[r2SCAN+U] CaCrO7P2 (space group P-1, no. 2): one-dimensional r.m.s. amplitude of vibration of calcium atoms at 298 K = 0.104 angstrom, one-dimensional r.m.s. amplitude of vibration of chromium atoms at 298 K = 0.084 angstrom, one-dimensional r.m.s. amplitude of vibration of phosphorus atoms at 298 K = 0.077 angstrom, one-dimensional r.m.s. amplitude of vibration of oxygen atoms at 298 K = 0.103 angstrom
[r2SCAN meta-GGA] Al2Mg3N4 (space group C2/c, no. 15): one-dimensional r.m.s. amplitude of vibration of magnesium atoms at 298 K = 0.078 angstrom, one-dimensional r.m.s. amplitude of vibration of aluminum atoms at 298 K = 0.060 angstrom, one-dimensional r.m.s. amplitude of vibration of nitrogen atoms at 298 K = 0.067 angstrom
[r2SCAN+U] BaMnTeO6 (space group P312): one-dimensional r.m.s. amplitude of vibration of barium atoms at 298 K = 0.092 angstrom, one-dimensional r.m.s. amplitude of vibration of manganese atoms at 298 K = 0.068 angstrom, one-dimensional r.m.s. amplitude of vibration of tellurium atoms at 298 K = 0.065 angstrom, one-dimensional r.m.s. amplitude of vibration of oxygen atoms at 298 K = 0.089 angstrom
[r2SCAN+rVV10] RbCdCl3 (space group Pnma): one-dimensional r.m.s. amplitude of vibration of rubidium atoms at 298 K = 0.150 angstrom, one-dimensional r.m.s. amplitude of vibration of cadmium atoms at 298 K = 0.136 angstrom, one-dimensional r.m.s. amplitude of vibration of chlorine atoms at 298 K = 0.139 angstrom
[r2SCAN meta-GGA] AgO3P (space group P21/c, no. 14): one-dimensional r.m.s. amplitude of vibration of silver atoms at 298 K = 0.148 angstrom, one-dimensional r.m.s. amplitude of vibration of phosphorus atoms at 298 K = 0.104 angstrom, one-dimensional r.m.s. amplitude of vibration of oxygen atoms at 298 K = 0.133 angstrom
[r2SCAN meta-GGA] CMn3Zn (space group Pm-3m, no. 221): one-dimensional r.m.s. amplitude of vibration of manganese atoms at 298 K = 0.078 angstrom, one-dimensional r.m.s. amplitude of vibration of zinc atoms at 298 K = 0.083 angstrom, one-dimensional r.m.s. amplitude of vibration of carbon atoms at 298 K = 0.064 angstrom
[r2SCAN meta-GGA] Gd2O9W2 (space group P-1, no. 2): one-dimensional r.m.s. amplitude of vibration of gadolinium atoms at 298 K = 0.074 angstrom, one-dimensional r.m.s. amplitude of vibration of tungsten atoms at 298 K = 0.061 angstrom, one-dimensional r.m.s. amplitude of vibration of oxygen atoms at 298 K = 0.088 angstrom
[r2SCAN meta-GGA] BiFeSe (space group Pbca): one-dimensional r.m.s. amplitude of vibration of bismuth atoms at 298 K = 0.099 angstrom, one-dimensional r.m.s. amplitude of vibration of iron atoms at 298 K = 0.099 angstrom, one-dimensional r.m.s. amplitude of vibration of selenium atoms at 298 K = 0.097 angstrom
[r2SCAN+rVV10] pyrite-type CdSe2: one-dimensional r.m.s. amplitude of vibration of cadmium atoms at 298 K = 0.135 angstrom, one-dimensional r.m.s. amplitude of vibration of selenium atoms at 298 K = 0.107 angstrom
[r2SCAN+rVV10] BaCaMgP2 (space group Cmc21, no. 36): one-dimensional r.m.s. amplitude of vibration of barium atoms at 298 K = 0.107 angstrom, one-dimensional r.m.s. amplitude of vibration of calcium atoms at 298 K = 0.098 angstrom, one-dimensional r.m.s. amplitude of vibration of magnesium atoms at 298 K = 0.097 angstrom, one-dimensional r.m.s. amplitude of vibration of phosphorus atoms at 298 K = 0.093 angstrom
[r2SCAN meta-GGA] NiCr2Se4 (space group C2/m): one-dimensional r.m.s. amplitude of vibration of nickel atoms at 298 K = 0.094 angstrom, one-dimensional r.m.s. amplitude of vibration of chromium atoms at 298 K = 0.079 angstrom, one-dimensional r.m.s. amplitude of vibration of selenium atoms at 298 K = 0.079 angstrom
[r2SCAN+U] AgCo2F6 (space group P-1, no. 2): one-dimensional r.m.s. amplitude of vibration of silver atoms at 298 K = 0.094 angstrom, one-dimensional r.m.s. amplitude of vibration of cobalt atoms at 298 K = 0.099 angstrom, one-dimensional r.m.s. amplitude of vibration of fluorine atoms at 298 K = 0.124 angstrom